First-principles data

## intermetallic ScZr2Al (P4/mmm, #123)
DFT (PBEsol) results
cell volume V: 81.07 Å³
number of atoms in the cell: 4
volume per atom: 20.27 Å³

## PdCu4Sb (palladium copper antimonide) (F-43m, #216)
MACE-MPA-0 (machine-learned potential) results
unit cell volume (24 atoms): 341.9 Å³

## La2MnGaO6 (lanthanum manganese gallium oxide) (R-3, #148)
CHGNet 0.3.0 (machine-learned potential) results
cell volume (hexagonal axes, Z = 3): 370.7 Å³

## BaSiBi (P1, #1)
r2SCAN meta-GGA results
conventional cell volume (Z = 26): 2916 Å³
volume per atom: 37.38 Å³

## intermetallic Mg2InGa4 (Imm2, #44)
r2SCAN meta-GGA results
conventional cell volume: 557.5 Å³
number of atoms in the cell: 28

## RbAgTiF6 (rubidium silver titanium fluoride) (P312, #149)
HSE06 hybrid DFT results
volume of the unit cell: 175.5 Å³
number of formula units Z: 1

## Bi3Mn4O12(NO3) (P312)
r²SCAN+U+rVV10 results
volume of the unit cell: 277.8 Å³
number of atoms in the cell: 23
volume per atom: 12.08 Å³

## YAl2Ge2 (yttrium aluminum germanide) (P-3m1, #164)
PET-OMat-S (machine-learned potential) results
cell volume: 105.5 Å³
number of formula units Z: 1